First-principles data

[r²SCAN+rVV10] Ca(OH)Cl·4H₂O in P1̄, no. 2: field gradient Vzz (Ca) = -2.58 ×10²¹ V/m², field gradient's asymmetry (Ca) = 0.91, quadrupole coupling size (Ca) = 2.55 MHz, highest NQR line (Ca) = 0.497 MHz, field gradient Vzz (Cl) = 1.38 ×10²¹ V/m², field gradient's asymmetry (Cl) = 0.95
[DFT (r2SCAN)] NiRh₅Y₆ in Cmmm, no. 65: field gradient Vzz (Ni) = 0.39 ×10²¹ V/m², field gradient's asymmetry (Ni) = 0.09, quadrupole coupling size (Ni) = 1.54 MHz, highest NQR line (Ni) = 0.772 MHz
[DFT (r2SCAN)] AgPd₁₄Sb in P4/mmm, no. 123: field gradient Vzz (Ag) = -0.14 ×10²¹ V/m², field gradient's asymmetry (Ag) = 0.00, field gradient Vzz (Sb) = -2.33 ×10²¹ V/m², field gradient's asymmetry (Sb) = 0.00, quadrupole coupling size (Sb) = 30.6 MHz, highest NQR line (Sb) = 9.19 MHz
[DFT (r2SCAN)] AsCS₂Y₄ in I4/mmm, no. 139: field gradient Vzz (C) = -1.56 ×10²¹ V/m², field gradient's asymmetry (C) = 0.00, field gradient Vzz (As) = 9.05 ×10²¹ V/m², field gradient's asymmetry (As) = 0.00, quadrupole coupling size (As) = 68.1 MHz, highest NQR line (As) = 34.0 MHz
[r²SCAN+U] K₃MoO₈V₂ in P3̄m1, no. 164: field gradient Vzz (V) = -3.38 ×10²¹ V/m², field gradient's asymmetry (V) = 0.06, quadrupole coupling size (V) = 4.25 MHz, highest NQR line (V) = 0.911 MHz, field gradient Vzz (Mo) = -1.28 ×10²¹ V/m², field gradient's asymmetry (Mo) = 0.30
[DFT (r2SCAN)] K3Ta3O6(BO3)2 in P-62m: field gradient Vzz (K) = 1.97 ×10²¹ V/m², field gradient's asymmetry (K) = 0.48, quadrupole coupling size (K) = 2.87 MHz, highest NQR line (K) = 1.49 MHz, field gradient Vzz (Ta) = -13.2 ×10²¹ V/m², field gradient's asymmetry (Ta) = 0.05
[DFT (r2SCAN)] CrO₆PoSc in P3̄1c, no. 163: field gradient Vzz (Sc) = 0.38 ×10²¹ V/m², field gradient's asymmetry (Sc) = 0.77, quadrupole coupling size (Sc) = 2.03 MHz, highest NQR line (Sc) = 0.407 MHz, field gradient Vzz (Cr) = -0.65 ×10²¹ V/m², field gradient's asymmetry (Cr) = 0.16
[r²SCAN+rVV10] PbBrCl in Pnma: field gradient Vzz (Pb) = 2.00 ×10²¹ V/m², field gradient's asymmetry (Pb) = 0.35, field gradient Vzz (Br) = 2.10 ×10²¹ V/m², field gradient's asymmetry (Br) = 0.71, quadrupole coupling size (Br) = 15.7 MHz, highest NQR line (Br) = 8.49 MHz